DFT results

r2SCAN+U run on O3W in P6mm finished: cell volume V = 182.0 Å³, number of formula units Z = 3, volume per atom = 15.17 Å³
r2SCAN meta-GGA run on AlCuGa4Te8 in P-42m finished: unit cell volume = 424.6 Å³, number of formula units Z = 1
SOGGA11 run on GaSr in C2/m finished: conventional cell volume = 309.2 Å³, number of formula units Z = 4
DFT (PBEsol) run on HfOPb2S3 in Immm finished: cell volume V = 303.6 Å³, number of formula units Z = 2, volume per atom = 21.69 Å³
LAK run on β-MgMoO4 finished: cell volume = 642.7 Å³, number of atoms in the cell = 48, volume per atom = 13.39 Å³
DFT (PBE) run on Al3Co in Pm-3m finished: unit cell volume (4 atoms) = 54.55 Å³
rigid-ion Morse (force field) run on Mg2ZnO3 in Cmc21 finished: unit cell volume = 286.1 Å³, number of formula units Z = 4
DFT (PBE) run on ScRh3B in Pm-3m finished: cell volume = 70.35 Å³, number of formula units Z = 1
GAM run on IrKO2 in P-3m1 finished: unit-cell volume = 56.48 Å³, number of formula units Z = 1
r2SCAN meta-GGA run on Y3MgNi2Rh3 in I4mm finished: unit cell volume = 325.3 Å³, number of atoms in the cell = 18
r2SCAN meta-GGA run on AlInPd3Pt3 in C2/m finished: cell volume V (Z = 2) = 245.8 Å³, volume per atom = 15.36 Å³
HSE06 hybrid DFT run on AgCoNi in I4mm (remark: doubtful: the cell isn't fully relaxed) finished: cell volume (6 atoms) = 84.06 Å³
HSE06 hybrid DFT run on Ba2MgO6Te in Fm-3m finished: unit cell volume = 535.6 Å³, number of atoms in the cell = 40
r2SCAN meta-GGA run on AgCuZnGeTe4 in I-4 finished: unit cell volume = 461.4 Å³, number of atoms in the cell = 16
r2SCAN+rVV10 run on Cs2F5O2Pa in P1 finished: volume of the conventional unit cell (Z = 1) = 185.4 Å³, volume per atom = 18.54 Å³
r2SCAN+rVV10 run on Pb4SeCl6 in Cm finished: cell volume (22 atoms) = 587.2 Å³